Calculated properties

## Ge7C3 (Imm2)
PBEsol results
unit cell volume (Z = 2): 315.0 Å³

## wurtzite InP (P63mc)
r2SCAN+rVV10 results
unit cell volume (4 atoms): 102.0 Å³
volume per atom: 25.49 Å³

## ordered AgCd0.5Hg0.5AsS3 (P1)
r²SCAN results
unit cell volume: 271.4 Å³
number of atoms in the cell: 12
volume per atom: 22.62 Å³

## CoZnSn (Pnma)
r²SCAN results
unit cell volume: 200.9 Å³
number of formula units Z: 4

## berlinite-type GaPO4
r²SCAN results
unit cell volume: 230.8 Å³
number of atoms in the cell: 18
volume per atom: 12.82 Å³

## Mo2N (I41/amd)
r²SCAN results
unit cell volume (12 atoms): 143.4 Å³

## CeGa (Cmcm)
PBE results
unit cell volume: 204.3 Å³
number of formula units Z: 4

## PtAgCu2 (P2/m)
PET-OMat-S (machine-learned potential) results
unit cell volume (4 atoms): 57.60 Å³
volume per atom: 14.40 Å³